First-principles data

We ran r2SCAN+rVV10 on K2 S5 (P2_12_12_1) and found that its 11 component of the elastic stiffness tensor in Voigt notation is 29.6 GPa, its 12 component of the elastic stiffness tensor in Voigt notation is 11.5 GPa, its 13 component of the elastic stiffness tensor in Voigt notation is 11.0 GPa, its 22 component of the elastic stiffness tensor in Voigt notation is 38.9 GPa, its 23 component of the elastic stiffness tensor in Voigt notation is 11.8 GPa and its 33 component of the elastic stiffness tensor in Voigt notation is 27.8 GPa.

We ran DFT (r2SCAN) on ordered SrSn1.5Ge0.5 (Pmm2) and found that its 11 component of the elastic stiffness tensor in Voigt notation is 82.5 GPa, its 12 component of the elastic stiffness tensor in Voigt notation is 17.9 GPa, its 13 component of the elastic stiffness tensor in Voigt notation is 36.3 GPa, its 22 component of the elastic stiffness tensor in Voigt notation is 53.7 GPa, its 23 component of the elastic stiffness tensor in Voigt notation is 13.0 GPa and its 33 component of the elastic stiffness tensor in Voigt notation is 74.8 GPa.

We ran DFT (r2SCAN) on C2 Sb1 Sc4 (Cmcm) and found that its 44 component of the elastic stiffness tensor in Voigt notation is 71.4 GPa, its 55 component of the elastic stiffness tensor in Voigt notation is 90.7 GPa and its 66 component of the elastic stiffness tensor in Voigt notation is 85.6 GPa.

When Au1 Ca4 Pd3 (Pmm2) is calculated with DFT (r2SCAN), the 44 component of the elastic stiffness tensor in Voigt notation is 31.7 GPa, the 55 component of the elastic stiffness tensor in Voigt notation is 19.5 GPa and the 66 component of the elastic stiffness tensor in Voigt notation is 32.3 GPa.

We ran DFT (r2SCAN) on Zr3Au4Al2 (C2/m) and found that its 46 component of the elastic stiffness tensor in Voigt notation is -15.6 GPa.

We ran r2SCAN+U on Y2NiFeO6 (P21/c) and found that its 11 component of the elastic stiffness tensor in Voigt notation is 283 GPa, its 12 component of the elastic stiffness tensor in Voigt notation is 140 GPa, its 13 component of the elastic stiffness tensor in Voigt notation is 128 GPa, its 22 component of the elastic stiffness tensor in Voigt notation is 258 GPa, its 23 component of the elastic stiffness tensor in Voigt notation is 149 GPa and its 33 component of the elastic stiffness tensor in Voigt notation is 282 GPa.

We ran r2SCAN+rVV10 and r2SCAN on C6H16Cl2N2O3 (P2_1) and found that its 44 component of the elastic stiffness tensor in Voigt notation is 11.0 GPa, its 55 component of the elastic stiffness tensor in Voigt notation is 8.9 GPa, its 66 component of the elastic stiffness tensor in Voigt notation is 10.3 GPa, its 15 component of the elastic stiffness tensor in Voigt notation is 3.8 GPa, its 25 component of the elastic stiffness tensor in Voigt notation is 1.6 GPa and its 35 component of the elastic stiffness tensor in Voigt notation is -0.2 GPa.

We ran DFT (r2SCAN) on orthorhombic BaF2 and found that its 11 component of the elastic stiffness tensor in Voigt notation is 86.4 GPa, its 12 component of the elastic stiffness tensor in Voigt notation is 38.6 GPa, its 13 component of the elastic stiffness tensor in Voigt notation is 44.8 GPa, its 22 component of the elastic stiffness tensor in Voigt notation is 91.2 GPa, its 23 component of the elastic stiffness tensor in Voigt notation is 48.4 GPa and its 33 component of the elastic stiffness tensor in Voigt notation is 110 GPa.

When K3 O2 S2 V1 (P2_1/c) is calculated with DFT (r2SCAN), the 46 component of the elastic stiffness tensor in Voigt notation is 2.8 GPa.

We ran r2SCAN+rVV10 on Ba6 Ir1 O2 (C2/m) and found that its 44 component of the elastic stiffness tensor in Voigt notation is 7.3 GPa, its 55 component of the elastic stiffness tensor in Voigt notation is 9.9 GPa, its 66 component of the elastic stiffness tensor in Voigt notation is 3.3 GPa, its 15 component of the elastic stiffness tensor in Voigt notation is 3.9 GPa, its 25 component of the elastic stiffness tensor in Voigt notation is 2.0 GPa and its 35 component of the elastic stiffness tensor in Voigt notation is 11.7 GPa.

When SrCa2Sn9 (P4/mmm) is calculated with DFT (r2SCAN), the 11 component of the elastic stiffness tensor in Voigt notation is 77.0 GPa, the 12 component of the elastic stiffness tensor in Voigt notation is 33.1 GPa, the 13 component of the elastic stiffness tensor in Voigt notation is 33.2 GPa, the 33 component of the elastic stiffness tensor in Voigt notation is 77.6 GPa, the 44 component of the elastic stiffness tensor in Voigt notation is 28.8 GPa and the 66 component of the elastic stiffness tensor in Voigt notation is 28.9 GPa.

When Ag2 Au4 Sr3 (C2/m) is calculated with DFT (r2SCAN), the 44 component of the elastic stiffness tensor in Voigt notation is 18.1 GPa, the 66 component of the elastic stiffness tensor in Voigt notation is 21.0 GPa and the 25 component of the elastic stiffness tensor in Voigt notation is -19.4 GPa.

We ran r2SCAN+rVV10 on C4H12F2Ga2N2O8P2 (P-1) and found that its 45 component of the elastic stiffness tensor in Voigt notation is 0.0 GPa, its 46 component of the elastic stiffness tensor in Voigt notation is 5.6 GPa and its 56 component of the elastic stiffness tensor in Voigt notation is 2.8 GPa.

We ran DFT (r2SCAN) on γ′-Fe3PdN and found that its 11 component of the elastic stiffness tensor in Voigt notation is 256 GPa, its 12 component of the elastic stiffness tensor in Voigt notation is 181 GPa and its 44 component of the elastic stiffness tensor in Voigt notation is 54.9 GPa.

When Mg1 Sc1 Zr6 (Amm2) is calculated with DFT (r2SCAN), the 44 component of the elastic stiffness tensor in Voigt notation is 40.7 GPa, the 55 component of the elastic stiffness tensor in Voigt notation is 35.2 GPa and the 66 component of the elastic stiffness tensor in Voigt notation is 36.4 GPa.

We ran DFT (r2SCAN) on Ir2 La3 Pd1 Sn3 (P-62m) and found that its 11 component of the elastic stiffness tensor in Voigt notation is 157 GPa, its 12 component of the elastic stiffness tensor in Voigt notation is 69.2 GPa, its 13 component of the elastic stiffness tensor in Voigt notation is 78.0 GPa, its 33 component of the elastic stiffness tensor in Voigt notation is 165 GPa and its 44 component of the elastic stiffness tensor in Voigt notation is 49.4 GPa.